First-principles data

compound  space group  theory  remark  result
SnGa4O8  C2/m  r²SCAN  -  net moment per formula unit 0.00 μB
Na3Mg3FeGe4  P63mc  PBE  another spin order may be lower  total magnetic moment per formula unit 1.71 μB
TiAlN2  P4/mmm  r²SCAN  -  total spin moment per formula unit 0.00 μB
Sn4PdSr5  P-1  r²SCAN  -  net magnetic moment 0.00 μB/formula unit
Sn2CoMnY2  P2_1/m  r²SCAN  -  net magnetic moment 0.00 μB/formula unit
PbV2O6  C2/m  r2SCAN+rVV10  -  total spin moment 0.00 μB/formula unit
FeNaSb  P4/nmm  r2SCAN+rVV10  -  magnetic moment 0.00 μB/formula unit
InNaGeSe4  P2_1  r2SCAN+rVV10  -  total spin moment 0.00 μB/formula unit
BaZnSe2O6  P-1  PBE  -  magnetic moment per formula unit 0.00 μB
Zn7Mn2Mg3K3P9  Cm  r²SCAN  -  total magnetic moment 0.00 μB per formula unit
GdSc  Pm-3m  LDA  not the ground state  total magnetic moment 7.10 μB per formula unit
tetrataenite (FeNi)  -  LDA  not the ground state  net magnetic moment 0.00 μB per formula unit
Dy5Pd2Sb  I4/mcm  r²SCAN  4f moments left out  net magnetic moment 0.00 μB/formula unit
Li2AuGe  F-43m  r²SCAN  -  magnetic moment 0.00 μB/formula unit
VMg2N3  P-1  r²SCAN  -  magnetic moment per formula unit 0.00 μB
BeCa2SiS  R-3m  r²SCAN  -  net moment 0.00 μB/formula unit
Bi2Lu2O5Se  I-4m2  HSE06+D3  -  net moment 0.00 μB per formula unit
CoZnCsF6  Imma  r2SCAN+U  -  net magnetic moment 0.00 μB/formula unit
Ga4SrAs4  P-3m1  PBE  -  net moment 0.00 μB per formula unit
InZr3  I4/mmm  r²SCAN  -  total spin moment per formula unit 0.00 μB
Sr2SiS4  P2_1  r2SCAN+rVV10  -  total spin moment 0.00 μB per formula unit
TbPrO2Te  P4/mmm  r²SCAN  4f moments left out  magnetic moment per formula unit 0.00 μB
Th2CaO5  P2_1/c  HSE06  -  magnetic moment 0.00 μB per formula unit
BiRuO3  R-3  HSE06  another spin order may be lower  net moment 1.0 μB/formula unit
aluminum selenate  R-3  r²SCAN  -  total magnetic moment 0.00 μB per formula unit
Rh2CoNiTi2Al2  Cmmm  PBEsol  doubtful  total spin moment 0.00 μB/formula unit
CoCd2TeO6  P2_1/c  r2SCAN+U  -  total magnetic moment 0.00 μB/formula unit
Os2LiNaO6  R32  r²SCAN  -  magnetic moment per formula unit 0.00 μB
NiCo4Fe5  P4/mmm  r2SCAN+rVV10  another spin order may be lower  net moment per formula unit 22.76 μB
C22H28MnN4O6  P-1  r2SCAN+rVV10  -  magnetic moment 5.00 μB/formula unit
Li5CuS3  C2/c  HSE06  -  magnetic moment 0.00 μB per formula unit
RhCoHgAl  F-43m  HSE06  another spin order may be lower  total magnetic moment per formula unit 1.53 μB